Simulation summary

Compound  Space group  Case  expt.  Functional  Remark  Result
orthorhombic perovskite dysprosium cobaltite  -  -  -  r2SCAN+U  -  rms vibrational amplitude of O in the a direction at 298 K 0.068 Å; u<sub>rms</sub>(O) along b at 298 K 0.067 Å; u<sub>rms</sub>,∥c(O, 298 K) 0.067 Å
tetragonal PtAu<sub>3</sub>  No. 123  fixed NiAu<sub>3</sub> cell  -  DFT-PBEsol  -  lowest zone-centre optic mode frequency (negative when imaginary) 95.96 cm⁻¹
monoclinic Ba<sub>5</sub>GeN<sub>2</sub>  No. 11  -  -  r2SCAN+rVV10  the magnetic order is undecided  maximum on-site magnetic moment 0.03 μB; volume magnetization μ<sub>0M</sub> 0.02 T; spin polarization ratio at the Fermi energy (absolute value) 7 %
monoclinic In<sub>3</sub>O<sub>4</sub>F  No. 9  -  -  DFT-r2SCAN  -  hole effective mass at 4 degrees from the crystallographic c direction 2.9 mₑ; b-axis hole effective mass 6.2 mₑ; hole effective mass at 4° from the normal to the bc plane 15 mₑ
tetragonal La<sub>2</sub>Ir<sub>3</sub>InGa<sub>4</sub>  No. 115  -  -  DFT-r2SCAN  -  N(E<sub>F</sub>) with SOC 0.68 per eV per atom
NbPt6Cu  P4/mmm  -  -  DFT-r2SCAN  -  unscreened Drude plasma energy 4.34 eV; smallest eigenvalue of the unscreened plasma frequency tensor 3.89 eV; solar absorptance at zero transmittance 35 %; daylight transmittance of a 10 nm film 8 %; energy width ΔE of the hyperbolic window 0.00 eV; average interband ε₂ between 800 and 2500 nm 46
monoclinic Sr<sub>2</sub>LaSbO<sub>6</sub>  No. 14  -  -  DFT-r2SCAN  -  wavenumber of the most intense infrared band 352 cm⁻¹; highest infrared intensity among the vibrational modes 961 km/mol; sum of infrared (IR) band intensities 8014 km/mol; highest LO frequency of the IR-active modes 680 cm⁻¹
half-Heusler ZrNiBi  -  -  -  DFT-r2SCAN  -  modulus of rigidity (G) 43.8 GPa; elastic modulus 116 GPa; negative ratio of transverse to axial strain 0.33; ρ 9.81 g/cc; K 115 GPa; elastic anisotropy (universal index) 0.56
rock-salt SrO  Fm-3m  +1.5% uniaxial strain along [001]  unstrained SrO (Fm-3m): refractive index 1.87 (average index)  HSE06+BSE  -  lowest direct exciton binding energy 0.434 eV; first bright exciton energy E<sub>X</sub> 4.396 eV; n<sub>BSE</sub>(589 nm) 2.071
spinel zinc chromite  -  -  -  DFT-PBEsol  the highest of several  longitudinal optical phonon frequency at the Γ point 661 cm⁻¹
orthorhombic Ti<sub>2</sub>PdZn<sub>3</sub>  No. 69  -  -  DFT-r2SCAN  -  average Bader volume of Ti 11.4 Å^3; average Bader volume of Pd 20.1 Å^3; average Bader volume of Zn 15.4 Å^3
BeSe(110) on an InSe(0001) [P6<sub>3</sub>/mmc] substrate  -  -  -  r2SCAN+rVV10  -  W<sub>sep</sub> 0.222 J m⁻²; closest atomic contact across the interface 3.66 Å; interfacial dipole -0.0297 eV
orthorhombic Pd<sub>2</sub>Bi  No. 63  -  -  DFT-r2SCAN  -  N(E<sub>F</sub>) with SOC 0.51 per eV per atom
tetragonal Ca<sub>3</sub>ScPt<sub>4</sub>  No. 123  -  -  DFT-r2SCAN  -  plasma frequency 4.93 eV; root mean square (RMS) electron velocity on the Fermi surface 7.21 ×10⁵ m/s; bulk resistivity × electron mean free path 15.9 ×10⁻¹⁶ Ω m²; minimum plasma frequency 4.48 eV; maximum plasma frequency 5.14 eV; ρ<sub>0λ</sub> along the best axis 14.7 ×10⁻¹⁶ Ω m²
rhombohedral Ba<sub>3</sub>Mg<sub>2</sub>Al<sub>7</sub>  No. 166  -  -  DFT-r2SCAN  -  interband part of Im ε(ω) at a photon energy of 3 eV 12; interband part of Im ε(ω) at a photon energy of 5 eV 3.9
tetragonal Ti<sub>3</sub>VRu<sub>4</sub>  No. 123  -  -  EV93  -  near-Fermi-level density of states (DOS, window half-width ≈ 0.2 eV) 0.538 states/eV per atom